Simulation summary

Formula; Space group; Method; Result
Nb2Si; I4/mcm; SevenNet-l3i5 (machine-learned potential); "cell volume 198.0 Å³; number of formula units Z 4"
CuAuMg6Zn4; Imm2; HSE06 hybrid DFT; volume of the conventional unit cell (Z = 2) 420.5 Å³
L21 TaNi2Ga; -; DFT-LDA; "cell volume V (16 atoms) 200.2 Å³; volume per atom 12.51 Å³"
SrNi3O6; C2/m; r2SCAN meta-GGA; "unit cell volume 243.4 Å³; number of formula units Z 2"
BaPt3; R-3m; r2SCAN meta-GGA; "cell volume (hexagonal axes, Z = 9) 732.2 Å³; volume per atom 20.34 Å³"
CrSi11O25; P2; r2SCAN meta-GGA; volume of the unit cell (Z = 1) 549.8 Å³
HfPt3S3Se5; Pm; HSE06+D3(BJ); unit-cell volume (12 atoms) 242.6 Å³
CsTi3Bi2Sb3; P63/mmc; r2SCAN+rVV10; "cell volume 526.0 Å³; number of formula units Z 2"
holmium manganite; P6_3cm; revTPSS; unit-cell volume (Z = 6) 366.6 Å³
cadmium thiogermanate; Cc; r2SCANh; "conventional cell volume (44 atoms) 1045 Å³; volume per atom 23.76 Å³"
Sc2InY2N5; C2/m; r2SCAN meta-GGA; "cell volume 259.6 Å³; number of formula units Z 2; volume per atom 12.98 Å³"
CoCu4Al5; C2/m; GGA-PBEsol; unit cell volume (20 atoms) 266.0 Å³